Within r2SCAN, monoclinic YCuZn in C2/m, #12 is found to have a unscreened plasma energy of free electrons of 4.18 eV, a least unscreened plasma energy over polarisations of 3.31 eV, a lowest plasmon of 12.90 eV, a plasmonic quality −ε1/ε2 at 633 nm of 0.59, a sunlight absorbed by an opaque piece of 34 % and a daylight through a 10 nm film of 34 %.

Within r²SCAN+U+rVV10, trigonal MnIrBr6 in P-31m, #162 is found to have a unscreened plasma energy of free electrons of 1.37 eV, a least unscreened plasma energy over polarisations of 1.00 eV, a lowest plasmon of 1.07 eV, a width of clear window above plasmon of 0.47 eV, a sunlight absorbed by an opaque piece of 84 % and a daylight through a 10 nm film of 90 %.

rhombohedral Sn2AsS in R-3m, #166 was studied in r2SCAN, where its unscreened plasma energy of free electrons equals 5.74 eV, its lowest plasmon equals 1.13 eV, its width of clear window above plasmon equals 0.00 eV, its sunlight absorbed by an opaque piece equals 39 %, its daylight through a 10 nm film equals 8 % and its width of hyperbolic range equals 0.00 eV.

tetragonal Ni3PtAl4 in P4/mmm, #123 was studied in r2SCAN, where its unscreened plasma energy of free electrons equals 6.61 eV, its least unscreened plasma energy over polarisations equals 6.18 eV, its lowest plasmon equals 19.19 eV, its sunlight absorbed by an opaque piece equals 37 %, its daylight through a 10 nm film equals 41 % and its width of hyperbolic range equals 0.00 eV.